formula	space group	system	functional	remark	result
monoclinic Sn2Te5	C2/m, monoclinic	p-type conduction	r2SCAN with spin–orbit coupling	The undoped crystal's own electrons and holes change the coefficient by 10 μV/K or more up to 10¹⁸ per cm³ at 300 K, up to 10¹⁹ at 600 K and up to 10¹⁹ at 900 K, and the second set's often at heavier doping and lower temperature too. Those values hang on the gap, and on giving electrons and holes the same relaxation time. r2SCAN usually makes a gap too narrow. HSE06 gives these bands a gap of 0.32 eV	Seebeck coefficient at 600 K and a carrier concentration of 1e+18 cm⁻³ 109 μV/K; Seebeck coefficient at 600 K and a carrier concentration of 1e+19 cm⁻³ 181 μV/K; Seebeck coefficient at 600 K and a carrier concentration of 1e+20 cm⁻³ 81 μV/K
monoclinic Na3LiCuTeO6	C2, monoclinic	-	DFT (r2SCAN)	-	distance to the convex hull 16 meV atom⁻¹; cohesive energy (E_coh) 3.92 eV atom⁻¹; density 4.59 g/cc; energy of formation including the spin-orbit interaction -1.579 eV atom⁻¹